We ran r2SCAN+U on TiFeSr2O6 (P4/mmm) and found that its conventional cell volume (10 atoms) is 116.9 Å³.
When Ca2Pd3In (R-3m) is calculated with optB88-vdW, the conventional cell volume (hexagonal axes) is 372.5 Å³ and the number of formula units Z is 3.
When GaAuTe2 (P4/nmm) is calculated with SevenNet-l3i5 (machine-learned potential), the conventional cell volume (Z = 2) is 202.9 Å³.
We ran PET-OMat-S (machine-learned potential) on AlScInN3 (P3m1) and found that its conventional cell volume (12 atoms) is 164.9 Å³.
We ran PBEsol on YLiO2 (P63/mmc) and found that its conventional cell volume is 118.6 Å³ and its number of formula units Z is 2.
We ran r2SCAN on K2HfZrO6 (Cm) and found that its conventional cell volume is 286.6 Å³ and its number of atoms in the cell is 20.
When Ca2TiRuO6 (I4/m) is calculated with PBE, the conventional cell volume is 231.2 Å³ and the number of formula units Z is 2.
We ran r2SCAN on Ag3CdPt6 (Pm) and found that its conventional cell volume is 160.1 Å³ and its number of formula units Z is 1.
When Mg2Cd3O5 (Imm2) is calculated with PBEsol, the conventional cell volume is 287.1 Å³ and the number of formula units Z is 2.
We ran r2SCAN on BaNi2Zn3 (Cmcm) and found that its conventional cell volume is 426.0 Å³ and its number of formula units Z is 4.
When Sn2Ge7Si (Imm2) is calculated with PET-OMAD-S (machine-learned potential), the conventional cell volume (20 atoms) is 493.1 Å³.
We ran HSE06 on AlPtO2 (R-3m) and found that its conventional cell volume (hexagonal axes, Z = 3) is 123.6 Å³ and its volume per atom is 10.30 Å³.
When RuBa2Po6 (Fm-3m) is calculated with r2SCAN+rVV10, the conventional cell volume is 1214 Å³, the number of formula units Z is 4 and the volume per atom is 33.71 Å³.
When MoMg3N4 (P-1) is calculated with r2SCAN, the conventional cell volume is 163.4 Å³ and the number of formula units Z is 2.
We ran PBEsol on AlGaScN3 (I4mm) and found that its conventional cell volume (Z = 2) is 117.2 Å³.
We ran r2SCAN+rVV10 on Li2Tl2SiSe4 (Ibam) and found that its conventional cell volume (36 atoms) is 894.6 Å³.
When GaB4N4P (R3m) is calculated with HSE06, the conventional cell volume (hexagonal axes) is 240.8 Å³ and the number of formula units Z is 3.
We ran HSE06 on AuRb2Br (R-3m) and found that its conventional cell volume (hexagonal axes, 12 atoms) is 528.1 Å³.
When Mg5AgSe6 (C2/m) is calculated with r2SCAN, the conventional cell volume (Z = 2) is 497.5 Å³.
We ran r2SCAN on Ir2Ru4Pt3Cu3O24 (Cmmm) and found that its conventional cell volume (72 atoms) is 753.8 Å³ and its volume per atom is 10.47 Å³.
When In3ScN4 (P-43m) is calculated with PBEsol, the conventional cell volume (8 atoms) is 120.7 Å³.
We ran HSE06+D3 on FeB-type lanthanum monosilicide and found that its conventional cell volume (Z = 4) is 194.2 Å³.
We ran PET-OMat-S (machine-learned potential) on Zr2Ti2VN5 (Imm2) and found that its conventional cell volume is 211.8 Å³, its number of formula units Z is 2 and its volume per atom is 10.59 Å³.
We ran PBE on ZnBe3O4 (I-42m) and found that its conventional cell volume is 130.7 Å³, its number of formula units Z is 2 and its volume per atom is 8.166 Å³.
When AlGa2N3 (Cmc21) is calculated with PBEsol, the conventional cell volume (Z = 4) is 265.4 Å³.
When MnIrBr6 (R-3) is calculated with r2SCAN, the conventional cell volume (hexagonal axes) is 617.7 Å³, the number of formula units Z is 3 and the volume per atom is 25.74 Å³.
We ran PBEsol on shandite Sn2Co3S2 and found that its conventional cell volume (hexagonal axes, Z = 3) is 314.6 Å³ and its volume per atom is 14.98 Å³.
We ran PBE on LaRbCl4 (R-3m) and found that its conventional cell volume (hexagonal axes, Z = 3) is 586.0 Å³ and its volume per atom is 32.55 Å³.
We ran MACE-MPA-0 (machine-learned potential) on BiLaO2Se (P21/m) and found that its conventional cell volume (10 atoms) is 214.5 Å³.
We ran PBEsol on Sn3Pb2BaO9 (P4/mmm) and found that its conventional cell volume is 205.5 Å³ and its number of formula units Z is 1.
We ran HSE06 on Mg5SrSe5S (Cm) and found that its conventional cell volume is 516.5 Å³, its number of atoms in the cell is 24 and its volume per atom is 21.52 Å³.
We ran r2SCAN+U on Ca3Co3Fe2O12 (Ia-3d) and found that its conventional cell volume (160 atoms) is 1864 Å³ and its volume per atom is 11.65 Å³.